Simulation summary

Within r2SCAN+rVV10, against HSE06's band edges, a P atom occupying a Te lattice site (PTe) in triclinic ordered Mg$_{0.6}$Cd$_{0.4}$BeTe$_{2}$ (P1, triclinic) is found to have a P acceptor binding energy measured from the VBM of 0.54 eV and a depth of the deepest CTL from the closest band edge of 0.54 eV.